Computed values

lithium scandium indium chloride (Li$_2$ScInCl$_6$) (R$\bar{3}$) was studied in r2SCAN+rVV10, where its unit cell volume (hexagonal axes) equals 772.8 Å³ and its number of formula units Z equals 3.
Within r2SCAN meta-GGA, magnesium gold boride (MgAu$_3$B) (Pm$\bar{3}$m) is found to have a volume of the conventional unit cell of 83.72 Å³ and a number of atoms in the cell of 5.